Computed values

CdB3O3(OH)5·H2O in P-1, #2 was studied in r2SCAN+rVV10, where its average electron effective mass equals 0.57 m₀.
Sr3STe2 in I4/mmm, #139 was studied in DFT-PBEsol, where its average electron effective mass equals 0.34 m₀.
LiLaSe2 in R-3m, #166 was studied in DFT-HSE06, where its average electron effective mass equals 0.44 m₀.
low cristobalite (silicon(IV) oxide) (+4.5% shear strain between [001] and [110]) was studied in DFT-HSE06, where its average electron effective mass equals 0.55 m₀. In the lab, SiO2 (amorphous) shows an electron mass of 0.5 m_e (film, tunnelling effective mass, thermally grown thin oxide, Fowler-Nordheim tunnelling).
Li4FeTaO6 in C2, #5 was studied in r2SCAN+U, where its average electron effective mass equals 23.00 m₀.
Within DFT-r2SCAN, Rb2ScIO6 in R-3m, #166 is found to have an average electron effective mass of 2.50 m₀.
m-hafnium(IV) oxide (-0.75% biaxial strain in the (001) plane) was studied in DFT (LDA), where its average electron effective mass equals 1.22 m₀.
Within r2SCAN+rVV10, Li2Ca2BiSb in P-6m2, #187 is found to have an average electron effective mass of 0.42 m₀.
CaLaFeVO6 in Pc, #7 was studied in r2SCAN+U, where its average electron effective mass equals 3.10 m₀.
Ir2O3 in R-3c was studied in SCAN+rVV10, where its average electron effective mass equals 2.87 m₀.
Within DFT-r2SCAN, LiCeOS in P4/nmm, #129 is found to have an average electron effective mass of 3.20 m₀.
SnCd4Se5 in I-4, #82 was studied in DFT-r2SCAN, where its average electron effective mass equals 2.05 m₀.